Computed values

According to HSE06, LuBiMn₂Si₂O₁₀ (C2) has an E_f of -2.45 eV/atom. According to SevenNet-0 (machine-learned potential), KV₂Br₃Cl₃ (Cm) has an E_f of -1.37 eV/atom.